DFT results

BaSrH2F6 [C2/c] by HSE06 hybrid DFT => calculated E_gap 9.14 eV
Ti3Cu [P4/mmm] by r2SCAN meta-GGA => ε1 at 633 nm -10, imaginary part of the dielectric constant at a wavelength of 633 nm 19
La3InO6 [Cmc2_1], oxygen interstitial (O_i), in the growth environment that most promotes this defect by r2SCAN with HSE06 band edges => defect formation energy ΔHD,q (q = +2, EF = EV) 0.25 eV, defect formation energy ΔHD,q (q = +1, EF = EV) 0.90 eV, defect formation energy ΔHD,q (q = 0, EF = EV) 1.80 eV, defect formation energy ΔHD,q (q = -1, EF = EV) 4.06 eV, defect formation energy ΔHD,q (q = -2, EF = EV) 5.97 eV
monoclinic ZrO2, titanium–nitrogen complex (Ti_Zr–N_O) by r2SCAN meta-GGA => relative energy of the most stable configuration found at 4.63 Å separation (q = -1, closest pair set to zero) 0.12 eV, relative energy of the most stable configuration found at 4.94 Å separation (q = -1, closest pair set to zero) 0.12 eV
LaNiAu [C2/m] by r2SCAN meta-GGA => bulk resistivity times mean free path along the axis where the product is largest 19.9 ×10⁻¹⁶ Ω m²
Ca2Ti7O16 [R-3] by r2SCAN meta-GGA => incompressibility 209 GPa
Pb2SrS3 [P-3m1] by r2SCAN meta-GGA => enthalpy of formation -1.26 eV per atom
Y2Cu2Al [Immm] by r2SCAN meta-GGA => electron occupation of the 4d subshell per yttrium atom 2.1, DOS-weighted average of E − EF over occupied Y 4d states -2.00 eV, electron occupation of the 3d subshell per copper atom 9.7, DOS-weighted average of E − EF over occupied Cu 3d states -3.44 eV, electron occupation of the 3p subshell per aluminum atom 2.8, DOS-weighted average of E − EF over occupied Al 3p states -2.25 eV
CaMg2Au2 [I4/mmm] by r2SCAN meta-GGA => electron occupation of the 5d subshell per gold atom 9.8, DOS-weighted average of E − EF over occupied Au 5d states -5.02 eV
Na3IrO4 [Cmmm], at 300 K by r2SCAN meta-GGA => phononic part of the thermal conductivity for heat flow along the crystallographic a axis 5.0 W m⁻¹ K⁻¹, lattice thermal conductivity along the b axis 5.2 W m⁻¹ K⁻¹, κ_lat (c axis) 17 W m⁻¹ K⁻¹
Ba2FeRuO6 [Fm-3m] by r2SCAN+U => average Ba Bader charge 1.59 e, average Fe Bader charge 1.92 e, average Ru Bader charge 2.07 e, average O Bader charge -1.19 e
pyrochlore Ho2Sn2O7(110) surface, top layer half a layer of O, then half a layer of HoSn, half a layer of O and HoSnO3 by r2SCAN meta-GGA => displacement of surface oxygen atoms away from the middle of the slab -0.13 angstrom